Computed values

| Compound | Space group | Method | Optical absorption edge at 1 μm⁻¹ (direct transitions only) [eV] | Calculated offset of the absorption onset above the band gap [eV] | Optical absorption edge at 10 μm⁻¹ (direct transitions only) [eV] | Direct-transition absorption coefficient α(589 nm) [per μm] | Maximum theoretical PV efficiency for a 0.5-micrometer-thick absorber (direct absorption only) [%] |
|---|---|---|---|---|---|---|---|
| Cs3AcAs2O6 | P-3m1 | r2SCAN shifted to the HSE06 gap | 4.64 | 0.09 | 4.73 | 0.00 | 0.0 |